Computed values

1. MnRe2FeB4 (space group Pm): PBEsol atomic volume 9 Å³/atom
2. Pt5CoSc6 (space group Cmmm, orthorhombic): r2SCAN atomic volume 17 Å³/atom